Compound; Symmetry; Method; Specific heat c at T = 300 K [J g⁻¹ K⁻¹]
3C-carborundum; -; r²SCAN; 0.669
Ni2Mo3O8; P6_3mc; r2SCAN+U; 0.449
ordered In0.75Al0.25As; P-43m; r2SCAN+rVV10; 0.279